{"compound": "LiBaF3", "space_group": "Pm-3m", "method": "DFT-r2SCAN", "centroid of the occupied Ba p-projected density of states [eV]": -8.58, "p-band separation ΔE = E_bottom(F p) − E_top(Ba p) [eV]": 5.27}
{"compound": "rhombohedral barium fluorosilicate", "space_group": "R-3m", "method": "DFT-r2SCAN", "centroid of the occupied Ba p-projected density of states [eV]": -8.67}